{"compound": "glassy germanium-selenium-sulfur (21 at.% Ge, 60 at.% Se and 19 at.% S)", "method": "r²SCAN+D3", "remark": "a learned potential made the glass", "per-atom formation energy [eV per atom]": -0.112}
{"compound": "glassy Al₂₁.₅Ta₉.₉Si₃.₉O₆₄.₇", "method": "r2SCAN", "remark": "a learned potential made the glass", "per-atom formation energy [eV per atom]": -3.036}
{"compound": "glassy Al₂₃.₁Si₁₆.₈O₄₃.₉N₁₆.₂", "method": "r2SCAN", "remark": "a learned potential made the glass", "per-atom formation energy [eV per atom]": -2.460}
{"compound": "amorphous Ge29Si20Se51", "method": "r²SCAN+D3", "remark": "a learned potential made the glass", "per-atom formation energy [eV per atom]": -0.182}